{"formula": "HfNbB₂", "sg": "R3̄m, rhombohedral", "case": "on the lattice of HfNbC2", "xc": "DFT (PBEsol)", "lowest optical phonon at the zone centre (negative if imaginary) [cm⁻¹]": 219.2, "resistivity from phonons at 300 K (in the basal plane) [μΩ cm]": 5.637, "resistivity from phonons at 300 K (along c) [μΩ cm]": 5.678, "electron-phonon coupling constant λ": 0.271, "electrons' mean free path at 300 K [nm]": 17.34}